crystal & symmetry & system & method & remark & result \\
\hline
Ca2PtP2 & C2/m & - & DFT (r2SCAN) & - & states at Fermi level with spin-orbit coupling 0.26 per eV per atom; cohesive energy with spin-orbit coupling 4.44 eV/atom \\
Mn-Fe-Ni compound MnFe$_{2}$Ni & I4/mmm, tetragonal & - & DFT (r2SCAN) & - & nearest neighbours (Fe–Fe) 2.49 Å; nearest neighbours (Mn–Ni) 2.49 Å \\
holmium aluminate perovskite & - & - & r²SCAN shifted to the HSE06 gap & - & refractive index at 589 nm (along a) 1.92; refractive index at 589 nm (along b) 1.90; refractive index at 589 nm (along c) 1.93 \\
Sc substituting for Co at the CoSi$_{2}$(001)/Si(001) interface with a half monolayer of Co & - & areal density 1.69 × 10¹⁴ cm⁻² & DFT (r2SCAN) & another sort of site lies lower; a lone dopant may differ; an idealized interface; this method failed its lab check & shift of the electron barrier (doped less clean) -0.43 eV \\
Sn$_{4}$As$_{3}$ (tin arsenide) & R$\bar{3}$m, rhombohedral & - & r²SCAN+rVV10 & - & vibrational free energy (50 K) 19 meV/atom; vibrational free energy (100 K) 12 meV/atom; vibrational free energy (200 K) -15 meV/atom; vibrational free energy (298 K) -55 meV/atom; vibrational free energy (600 K) -221 meV/atom; vibrational free energy (1000 K) -500 meV/atom \\
SrIn$_{2}$P$_{2}$ (strontium indium phosphide) & R$\bar{3}$m, rhombohedral & - & r²SCAN+SOC & The undoped crystal's own electrons and holes change the coefficient by 10 μV/K or more up to 10¹⁸ per cm³ at 900 K, and the second set's often at heavier doping and lower temperature too. Those values hang on the gap, and on giving electrons and holes the same relaxation time. r2SCAN usually makes a gap too narrow. HSE06 gives these bands a gap of 0.95 eV & undoped Seebeck coefficient with scattering by density of states (600 K) -453 μV/K; undoped Seebeck coefficient with scattering by density of states (900 K) -187 μV/K \\
Mg3Ni3PtO8 & R-3m & - & r²SCAN+U & - & field gradient Vzz (Mg) -0.34 ×10²¹ V/m²; field gradient's asymmetry (Mg) 0.35; quadrupole coupling size (Mg) 1.64 MHz; highest NQR line (Mg) 0.481 MHz; field gradient Vzz (Ni) 0.64 ×10²¹ V/m²; field gradient's asymmetry (Ni) 0.29 \\
MnCoAsF & Pm, monoclinic & - & r²SCAN+rVV10 & - & formation energy -1.2 eV/atom \\
normal spinel magnesium gallate & - & - & DFT (r2SCAN) & - & isochoric specific heat at 298 K 0.564 J/(g K) \\
Ca3BiTe & Cmce & - & r²SCAN+rVV10 & - & energy above hull 83 meV/atom; cohesive energy 3.59 eV/atom; density 4.66 g/cm³; formation energy with spin-orbit coupling -1.232 eV/atom \\
SrIn$_{2}$(P$_{2}$O$_{7}$)$_{2}$ & C2/c, monoclinic & - & DFT (r2SCAN) & - & energy above hull 0.0 meV/atom; cohesive energy 5.33 eV/atom; density 4.02 g/cm³ \\
Sc-Mo compound Sc$_{2}$Mo & C2/m, monoclinic & - & DFT (r2SCAN) & metallic, and in good metals electrons carry most of the heat & bulk over shear modulus 1.88; longitudinal sound speed 5.33 km/s; transverse sound speed 2.97 km/s; mean sound speed 3.31 km/s; Debye temperature 356 K; minimum lattice thermal conductivity 0.82 W/(m K) \\
Nb-Cr-Fe compound NbCrFe & Amm2, orthorhombic & - & DFT (r2SCAN) & - & resistivity times mean free path along worst axis 23.9 ×10⁻¹⁶ Ω m²; spin polarisation of current -1 % \\
CuAl$_{2}$(110) [I4/mcm]/BiTaO$_{4}$(010) [Pnna] stack & - & - & r²SCAN+rVV10 & this method failed a lab check: work of separation & work of separation 0.681 J/m² \\
Nb-Rh-Ga compound Nb$_{5}$Rh$_{6}$Ga & Immm, orthorhombic & - & DFT (r2SCAN) & - & bulk modulus 233 GPa \\
Ag-Au compound Ag$_{2}$Au$_{3}$ & I4/mmm, tetragonal & - & DFT (r2SCAN) & - & wavelength (dip in reflectance) 460 nm; reflectance (dip in reflectance) 37 % \\
SnGe$_{12}$Si$_{3}$ & Pm, monoclinic & substitutional In on the Ge site (In$_{\mathrm{Ge}}$) (site 12 of 12), site fraction 1/24 & DFT (PBEsol) & - & substitution energy 0.8 eV \\
Ca-Mg-Ga compound Ca$_{3}$MgGa & Pm$\bar{3}$m, cubic & - & DFT (r2SCAN) & - & volume 30 Å³/atom \\
Ca-Ag-Ga compound Ca$_{3}$Ag$_{2}$Ga$_{4}$ & C2/m, monoclinic & - & DFT (r2SCAN) & - & formation energy -0.5 eV/atom \\
Ti-W-Ir compound TiW$_{2}$Ir$_{9}$ & P4/mmm, tetragonal & - & DFT (r2SCAN) & - & states at the Fermi level 0.38 per eV per atom \\
YFe$_{2}$P$_{2}$ (yttrium iron phosphide) & I4/mmm, tetragonal & - & DFT (r2SCAN) & - & unscreened plasma energy of free electrons 3.10 eV; least unscreened plasma energy over polarisations 2.70 eV; lowest plasmon 20.13 eV; sunlight absorbed by an opaque piece 49 %; daylight through a 10 nm film 32 %; width of hyperbolic range 0.00 eV \\
Na$_{2}$VO(P$_{2}$O$_{7}$) & P2$_{1}$/c, monoclinic & (110) face, terminated by O over O and O & r²SCAN+U & - & surface energy 0.6 J/m2 \\
indium(I) tetrafluoroborate(211) & Pnma, orthorhombic & - & r²SCAN+rVV10 & perhaps lowered by a distortion & surface energy 0.2 J/m2 \\
CrAu4 & I4/m & - & DFT (r2SCAN) & not the ground state; without LO-TO splitting & highest zone-center phonon 174 cm-1 \\